Compound  Space group  Case  Method  Remark  Result
tetragonal SrAu4Al4  I4/m, no. 87  -  DFT (r2SCAN)  -  energy above hull (E_hull) 17 meV atom⁻¹; E_coh per atom 3.93 eV atom⁻¹; DOS at the Fermi level 0.19 per eV per atom; band-structure Sommerfeld coefficient γ_band 4.14 mJ/(mol K²); density ρ 8.77 g/cm^3; E_form (SOC) -0.639 eV atom⁻¹
cubic WNi3  Pm-3n, no. 223  -  DFT-PBEsol  -  lowest ω_opt(Γ) (< 0 if imaginary) 98.36 cm⁻¹; mean linear thermal expansivity at 300 K 8.828 ×10⁻⁶ K⁻¹; macroscopic Grüneisen parameter at 300 K 2.172; isobaric heat capacity at 300 K 94.52 J/(mol K); entropy at 298.15 K 124.68 J/(mol K)
monoclinic Nb2ZnCl6  C2/m, no. 12  lattice fixed to that of Nb2CdCl6  PBEsol+DMFT  -  γel 11.673 mJ/(mol K²)
orthorhombic Sm3Tl5  Cmcm, no. 63  -  DFT (r2SCAN)  4f levels left out  DOS at the Fermi level 0.50 per eV per atom; band-structure Sommerfeld coefficient γ_band 9.36 mJ/(mol K²); density ρ 11.08 g/cm^3; total DOS at the Fermi energy calculated with SOC 0.48 per eV per atom